Calculated properties

Sc5Ti4Pt18 (F-43m), interstitial H / r²SCAN / Δμ$_{tot}$ of the cell upon incorporation of a single H atom: -0.20 μB